Calculated properties

crystal & space group & theory & cell volume V [Å³] & number of formula units Z \\
\hline
CuGeSbTi & P4/nmm & r²SCAN+rVV10 & 136.0 & 2 \\